Calculated properties

1. Au2PdAl (P4/mmm): r2SCAN meta-GGA energy above hull (E_hull) 76 meV per atom, cohesive energy (E_coh) 4.03 eV atom⁻¹, density of states at the Fermi level 0.47 per eV per atom, γ_bare 4.40 mJ/(mol K²), mass density 13.76 g/cm3, ΔHf (incl. SOC) -0.407 eV atom⁻¹
2. half-Heusler MgCuSb: r2SCAN meta-GGA energy above hull (E_hull) 0.0 meV per atom, cohesive energy (E_coh) 3.05 eV atom⁻¹, density of states at the Fermi level 0.11 per eV per atom, γ_bare 0.75 mJ/(mol K²), mass density 5.88 g/cm3, ΔHf (incl. SOC) -0.335 eV atom⁻¹
3. Zr4Pd3Pt (Pm, monoclinic): r2SCAN meta-GGA energy above hull (E_hull) 6 meV per atom, cohesive energy (E_coh) 5.90 eV atom⁻¹, density of states at the Fermi level 0.71 per eV per atom, γ_bare 13.44 mJ/(mol K²), mass density 9.59 g/cm3, ΔHf (incl. SOC) -0.806 eV atom⁻¹
4. Hf2Zr3Al (Pmc21, orthorhombic): r2SCAN meta-GGA energy above hull (E_hull) 84 meV per atom, cohesive energy (E_coh) 5.69 eV atom⁻¹, density of states at the Fermi level 0.99 per eV per atom, γ_bare 13.98 mJ/(mol K²), mass density 8.35 g/cm3, ΔHf (incl. SOC) -0.130 eV atom⁻¹
5. Co7Al (Fm-3m), -1.5% uniaxial strain along [001]: PBEsol+DMFT coefficient of the T-linear term in the electronic heat capacity 82.48 mJ/(mol K²)
6. Al2B4N5As (R3, rhombohedral): DFT (PBEsol) wavenumber of the lowest-lying optical phonon at the Brillouin zone centre (negative if imaginary) 214.8 cm-1, average ε∞ 5.933, mean coefficient of linear thermal expansion at room temperature 3.485 ppm/°C, Grüneisen constant γ at room temperature 0.812, constant-pressure heat capacity at room temperature 165.1 J/(mol K), S_298.15 108.23 J/(mol K)
7. V2Ir3Al (P4/mmm, tetragonal): r2SCAN meta-GGA energy above hull (E_hull) 27 meV per atom, cohesive energy (E_coh) 6.44 eV atom⁻¹, density of states at the Fermi level 0.57 per eV per atom, γ_bare 8.04 mJ/(mol K²), mass density 14.28 g/cm3, ΔHf (incl. SOC) -0.710 eV atom⁻¹
8. Sr2AgSbO6 (P21/c, monoclinic): r2SCAN meta-GGA vibrational contribution to the entropy at 50 K 18 J/(mol K), vibrational contribution to the entropy at 100 K 63 J/(mol K), vibrational contribution to the entropy at 200 K 152 J/(mol K), vibrational contribution to the entropy at 298 K 225 J/(mol K), vibrational contribution to the entropy at 600 K 379 J/(mol K), vibrational contribution to the entropy at 1000 K 501 J/(mol K)
9. YAgGa (P-6m2): r2SCAN meta-GGA energy above hull (E_hull) 15 meV per atom, cohesive energy (E_coh) 3.83 eV atom⁻¹, density of states at the Fermi level 0.33 per eV per atom, γ_bare 2.37 mJ/(mol K²), mass density 7.00 g/cm3
10. W0.52Ta0.26Si0.15P0.07 amorphous alloy: r2SCAN meta-GGA (remark: a learned potential made the glass) vibrational contribution to the entropy at room temperature 4.08 k_B per atom, ZPE 33.5 meV per atom
11. LiCe2In3 (P63/mmc, hexagonal): r2SCAN meta-GGA energy above hull (E_hull) 0.0 meV per atom, cohesive energy (E_coh) 3.31 eV atom⁻¹, density of states at the Fermi level 0.62 per eV per atom, γ_bare 8.82 mJ/(mol K²), mass density 6.90 g/cm3
12. Cr4OF11 (C2, monoclinic): r2SCAN+U vibrational contribution to the entropy at 50 K 11 J/(mol K), vibrational contribution to the entropy at 100 K 61 J/(mol K), vibrational contribution to the entropy at 200 K 189 J/(mol K), vibrational contribution to the entropy at 298 K 302 J/(mol K), vibrational contribution to the entropy at 600 K 547 J/(mol K), vibrational contribution to the entropy at 1000 K 742 J/(mol K)
13. a-Ge0.32As0.29Se0.39: r2SCAN+rVV10 (remark: a learned potential made the glass) vibrational contribution to the entropy at room temperature 4.63 k_B per atom, ZPE 28.4 meV per atom
14. SrNi5Sb3 (Cmcm): r2SCAN meta-GGA energy above hull (E_hull) 7 meV per atom, cohesive energy (E_coh) 4.00 eV atom⁻¹, density of states at the Fermi level 0.51 per eV per atom, γ_bare 10.89 mJ/(mol K²), mass density 7.75 g/cm3, ΔHf (incl. SOC) -0.365 eV atom⁻¹
15. SnMo2Se2Te4 (P3m1, trigonal): PBEsol+DMFT coefficient of the T-linear term in the electronic heat capacity 4.941 mJ/(mol K²)
16. YVO4 (I41/amd): r2SCAN meta-GGA mean coefficient of linear thermal expansion at room temperature 3.834 ppm/°C, Grüneisen constant γ at room temperature 0.691, constant-pressure heat capacity at room temperature 110.76 J/(mol K), S_298.15 113.04 J/(mol K); vs measured: linear thermal expansion coefficient = 7.3 10⁻⁶/K, heat capacity = 115 J/(mol K) (zircon, 298 K)
17. Ba4Rh2AuZn (P-6m2, hexagonal), (11-20) facet, 4.5 Å thick film: PBEsol+DMFT coefficient of the T-linear term in the electronic heat capacity 23.672 mJ/(mol K²)
18. SiN2 (Pa-3): r2SCAN meta-GGA vibrational contribution to the entropy at 50 K 0.0 J/(mol K), vibrational contribution to the entropy at 100 K 0.9 J/(mol K), vibrational contribution to the entropy at 200 K 6.9 J/(mol K), vibrational contribution to the entropy at 298 K 17.4 J/(mol K), vibrational contribution to the entropy at 600 K 51.6 J/(mol K), vibrational contribution to the entropy at 1000 K 84.9 J/(mol K)
19. NiPtTe4 (P2/m, monoclinic): r2SCAN+rVV10 energy above hull (E_hull) 10 meV per atom, cohesive energy (E_coh) 3.83 eV atom⁻¹, density of states at the Fermi level 0.48 per eV per atom, γ_bare 6.78 mJ/(mol K²), mass density 8.88 g/cm3, ΔHf (incl. SOC) -0.313 eV atom⁻¹
20. CsGaS3 (P21/c, monoclinic): r2SCAN+rVV10 constant-volume heat capacity at 50 K 46.5 J/(mol K), constant-volume heat capacity at 100 K 75.0 J/(mol K), constant-volume heat capacity at 200 K 102.5 J/(mol K), constant-volume heat capacity at 298 K 113.0 J/(mol K), constant-volume heat capacity at 600 K 121.5 J/(mol K), constant-volume heat capacity at 1000 K 123.5 J/(mol K)
21. CuZnPdO4 (Imma, orthorhombic): r2SCAN meta-GGA constant-volume heat capacity at 50 K 17.5 J/(mol K), constant-volume heat capacity at 100 K 51.1 J/(mol K), constant-volume heat capacity at 200 K 103.6 J/(mol K), constant-volume heat capacity at 298 K 133.0 J/(mol K), constant-volume heat capacity at 600 K 161.7 J/(mol K), constant-volume heat capacity at 1000 K 170.1 J/(mol K)
22. Mg3ZnSe4 (P-43m): r2SCAN+rVV10 volume V at room temperature 25.30 Å³/atom, density ρ at room temperature 3.73 g/cm3, B_static 54 GPa, 0 K bulk modulus 54 GPa, 300 K bulk modulus 53 GPa, isobaric heat capacity at room temperature 185.6 J/(mol K)
23. Tl2Te3O7 (P-1, triclinic): r2SCAN meta-GGA vibrational contribution to the entropy at 50 K 70 J/(mol K), vibrational contribution to the entropy at 100 K 152 J/(mol K), vibrational contribution to the entropy at 200 K 277 J/(mol K), vibrational contribution to the entropy at 298 K 370 J/(mol K), vibrational contribution to the entropy at 600 K 557 J/(mol K), vibrational contribution to the entropy at 1000 K 703 J/(mol K)
24. TiNbZn2 (P4/mmm, tetragonal): PBEsol+DMFT coefficient of the T-linear term in the electronic heat capacity 8.112 mJ/(mol K²)